{"compound": "In4As3P", "space_group": "P-43m, #215", "method": "PW91", "volume of the conventional unit cell [Å³]": 228.9, "number of formula units Z": 1}
{"compound": "Ga6PSb3As2", "space_group": "C2, #5", "method": "DFT (PBEsol)", "volume of the unit cell (Z = 2) [Å³]": 600.9}
{"compound": "Ca2LaYMg4Si4", "space_group": "C2/m, #12", "method": "r2SCAN meta-GGA", "cell volume [Å³]": 541.4, "number of formula units Z": 2, "volume per atom [Å³]": 22.56}
{"compound": "CdI2-type hafnium diselenide", "method": "PBE+D3(BJ)", "unit cell volume [Å³]": 72.59, "number of atoms in the cell": 3, "volume per atom [Å³]": 24.20}
{"compound": "Zr2Al3C4", "space_group": "P6_3/mmc, #194", "method": "r2SCAN+rVV10", "unit-cell volume [Å³]": 214.9, "number of atoms in the cell": 18, "volume per atom [Å³]": 11.94}
{"compound": "Co", "space_group": "Fm-3m", "method": "PBE+rVV10L", "unit-cell volume (4 atoms) [Å³]": 42.93}
{"compound": "Be2Zn4Se2TeS3", "space_group": "Cm, #8", "method": "DFT (PBEsol)", "conventional cell volume [Å³]": 474.9, "number of formula units Z": 2}
{"compound": "cupric oxide", "space_group": "P4_2/mmc, #131", "method": "DFT (PBEsol)", "unit cell volume [Å³]": 42.83, "number of atoms in the cell": 4}